With r2SCAN meta-GGA, we obtain for Ba$_4$Sb$_2$O$_9$ (space group P6$_3$/m, #176) an electron Fröhlich coupling constant of 2.64, an electron polaron binding energy E$_p$ of 121 meV, a polaron effective mass m*$_p$ (electron) of 0.74 m_0, a Fröhlich electron-phonon coupling parameter for holes of 9.87 and an average LO phonon energy of 44 meV.
With r2SCAN meta-GGA, we obtain for LaCuOS (space group P4/nmm, #129) an electron Fröhlich coupling constant of 1.63, an electron polaron binding energy E$_p$ of 69 meV, a polaron effective mass m*$_p$ (electron) of 0.91 m_0, a Fröhlich electron-phonon coupling parameter for holes of 2.09, a polaron binding energy for holes of 89 meV and a hole effective mass including the polaron correction of 1.7 m_0.
Calculations on K4Au6S5 (space group P-62c) with r2SCAN+rVV10 and r2SCAN yield an electron Fröhlich coupling constant of 1.12, an electron polaron binding energy E$_p$ of 20 meV, a polaron effective mass m*$_p$ (electron) of 0.38 m_0, a Fröhlich electron-phonon coupling parameter for holes of 3.89, a polaron binding energy for holes of 72 meV and a hole effective mass including the polaron correction of 13 m_0.
With r2SCAN meta-GGA, we obtain for Ga$_3$AlP$_4$ (space group P$\bar{4}$3m, #215) an electron Fröhlich coupling constant of 0.219, an electron polaron binding energy E$_p$ of 11 meV, a Fröhlich electron-phonon coupling parameter for holes of 0.256, a polaron binding energy for holes of 13 meV, a hole effective mass including the polaron correction of 0.52 m_0 and an average LO phonon energy of 51 meV.
Calculations on HfTiO$_4$ (space group P2/c, #13) with r2SCAN meta-GGA yield an electron Fröhlich coupling constant of 3.73, an electron polaron binding energy E$_p$ of 303 meV, a Fröhlich electron-phonon coupling parameter for holes of 2.99, a polaron binding energy for holes of 240 meV and an average LO phonon energy of 77 meV.
With r2SCAN meta-GGA, we obtain for O3-NaScO$_2$ (space group R$\bar{3}$m, #166) an electron Fröhlich coupling constant of 3.16, an electron polaron binding energy E$_p$ of 254 meV, a polaron effective mass m*$_p$ (electron) of 2.5 m_0, a Fröhlich electron-phonon coupling parameter for holes of 3.63, a polaron binding energy for holes of 290 meV and a hole effective mass including the polaron correction of 4.8 m_0.
With r2SCAN meta-GGA, we obtain for Na$_2$UTeO$_7$ (space group Ama2, #40) an electron Fröhlich coupling constant of 13.2 and an average LO phonon energy of 58 meV.
With r2SCAN+rVV10 and r2SCAN, we obtain for BiNbF$_{10}$ (space group P$\bar{1}$, #2) an electron Fröhlich coupling constant of 7.03, a Fröhlich electron-phonon coupling parameter for holes of 15.2 and an average LO phonon energy of 39 meV.
With r2SCAN meta-GGA, we obtain for Na$_3$VOS$_3$ (space group Pnma, #62) an electron Fröhlich coupling constant of 7.29, a Fröhlich electron-phonon coupling parameter for holes of 5.41, a polaron binding energy for holes of 183 meV and an average LO phonon energy of 31 meV.
Calculations on ScAlCO (space group P6$_3$mc, #186) with r2SCAN meta-GGA yield an electron Fröhlich coupling constant of 1.07, an electron polaron binding energy E$_p$ of 90 meV, a polaron effective mass m*$_p$ (electron) of 0.82 m_0, a Fröhlich electron-phonon coupling parameter for holes of 1.14, a polaron binding energy for holes of 96 meV and a hole effective mass including the polaron correction of 1.2 m_0.
Calculations on MgAl$_4$S$_7$ (space group Pmn2$_1$, #31) with r2SCAN meta-GGA yield an electron Fröhlich coupling constant of 1.41, an electron polaron binding energy E$_p$ of 57 meV, a polaron effective mass m*$_p$ (electron) of 0.50 m_0 and an average LO phonon energy of 40 meV.
Calculations on CaB$_2$O$_2$(OH)$_4$ (space group C2/c, #15) with r2SCAN meta-GGA yield an electron Fröhlich coupling constant of 2.93, an electron polaron binding energy E$_p$ of 204 meV, a polaron effective mass m*$_p$ (electron) of 1.0 m_0 and an average LO phonon energy of 67 meV.
Calculations on C$_2$H$_6$BaN$_8$O$_4$ (space group C2/c, #15) with r2SCAN+rVV10 and r2SCAN yield an electron Fröhlich coupling constant of 10.1, a Fröhlich electron-phonon coupling parameter for holes of 9.52 and an average LO phonon energy of 40 meV.
Calculations on CaZrV$_2$O$_8$ (space group I$\bar{4}$m2, #119) with r2SCAN meta-GGA yield an electron Fröhlich coupling constant of 2.36, an electron polaron binding energy E$_p$ of 168 meV, a polaron effective mass m*$_p$ (electron) of 1.6 m_0, a Fröhlich electron-phonon coupling parameter for holes of 5.03, a polaron binding energy for holes of 374 meV and a hole effective mass including the polaron correction of 19 m_0.
With r2SCAN meta-GGA, we obtain for cubic In$_2$Ge$_2$O$_7$ an electron Fröhlich coupling constant of 1.33, an electron polaron binding energy E$_p$ of 84 meV, a polaron effective mass m*$_p$ (electron) of 0.29 m_0, a Fröhlich electron-phonon coupling parameter for holes of 5.46, a polaron binding energy for holes of 369 meV and an average LO phonon energy of 62 meV.
With r2SCAN meta-GGA, we obtain for AgScSnS$_4$ (space group Imma, #74) an electron Fröhlich coupling constant of 0.484, an electron polaron binding energy E$_p$ of 18 meV, a polaron effective mass m*$_p$ (electron) of 0.23 m_0, a Fröhlich electron-phonon coupling parameter for holes of 0.905, a polaron binding energy for holes of 34 meV and a hole effective mass including the polaron correction of 0.78 m_0.
With r2SCAN meta-GGA, we obtain for CuInZrSe$_3$ (space group Cmcm, #63) an electron Fröhlich coupling constant of 1.15, an electron polaron binding energy E$_p$ of 22 meV, a polaron effective mass m*$_p$ (electron) of 0.60 m_0, a Fröhlich electron-phonon coupling parameter for holes of 0.783, a polaron binding energy for holes of 15 meV and a hole effective mass including the polaron correction of 0.29 m_0.
With r2SCAN meta-GGA, we obtain for AgScZrS$_4$ (space group Imma, #74) an electron Fröhlich coupling constant of 0.982, an electron polaron binding energy E$_p$ of 36 meV, a polaron effective mass m*$_p$ (electron) of 0.47 m_0, a Fröhlich electron-phonon coupling parameter for holes of 1.16, a polaron binding energy for holes of 43 meV and a hole effective mass including the polaron correction of 0.63 m_0.
Calculations on Nb$_2$O$_5$ (space group P2$_1$/m, #11) with r2SCAN+rVV10 and r2SCAN yield an electron Fröhlich coupling constant of 2.42, an electron polaron binding energy E$_p$ of 196 meV, a polaron effective mass m*$_p$ (electron) of 2.2 m_0, a Fröhlich electron-phonon coupling parameter for holes of 3.81, a polaron binding energy for holes of 319 meV and a hole effective mass including the polaron correction of 8.4 m_0.
Calculations on Rb$_2$CdP$_2$O$_7$ (space group P2$_1$/c, #14) with r2SCAN meta-GGA yield an electron Fröhlich coupling constant of 3.91, an electron polaron binding energy E$_p$ of 152 meV, a polaron effective mass m*$_p$ (electron) of 1.4 m_0 and an average LO phonon energy of 37 meV.
Calculations on SrO2 (space group Pnma) with r2SCAN meta-GGA yield an electron Fröhlich coupling constant of 3.46, an electron polaron binding energy E$_p$ of 173 meV, a polaron effective mass m*$_p$ (electron) of 2.1 m_0, a Fröhlich electron-phonon coupling parameter for holes of 4.73, a polaron binding energy for holes of 239 meV and a hole effective mass including the polaron correction of 6.9 m_0.
With r2SCAN+rVV10 and r2SCAN, we obtain for AgZnInTe$_3$ (space group Cm, #8) an electron Fröhlich coupling constant of 0.170, an electron polaron binding energy E$_p$ of 3.6 meV, a polaron effective mass m*$_p$ (electron) of 0.082 m_0 and an average LO phonon energy of 21 meV.
Calculations on SrMg$_5$Sb$_4$ (space group P$\bar{3}$m1, #164) with r2SCAN+rVV10 and r2SCAN yield an electron Fröhlich coupling constant of 0.887, an electron polaron binding energy E$_p$ of 22 meV, a Fröhlich electron-phonon coupling parameter for holes of 0.758, a polaron binding energy for holes of 18 meV, a hole effective mass including the polaron correction of 0.30 m_0 and an average LO phonon energy of 24 meV.
Calculations on Ho2(C2O4)(HPO3)2·4H2O (space group P-1) with r2SCAN meta-GGA yield an electron Fröhlich coupling constant of 11.6, a Fröhlich electron-phonon coupling parameter for holes of 12.1 and an average LO phonon energy of 57 meV.